DFT results

When Sc2CoAl8 in P4/mmm is calculated with r2SCAN, the convex hull distance ΔE_hull is 0.0 meV atom⁻¹, the cohesive energy Ec is 4.25 eV per atom, the DOS(EF) is 0.32 per eV per atom, the γ_band is 8.2 mJ/(mol K²) and the theoretical density is 3.37 g/cm^3.
When tetragonal SrScHfPt₂ in I4̄m2 is calculated with r2SCAN, the convex hull distance ΔE_hull is 49 meV atom⁻¹, the cohesive energy Ec is 5.69 eV per atom, the DOS(EF) is 0.96 per eV per atom, the γ_band is 11.30 mJ/(mol K²), the theoretical density is 9.98 g/cm^3 and the spin-orbit-corrected formation energy per atom is -0.977 eV per atom.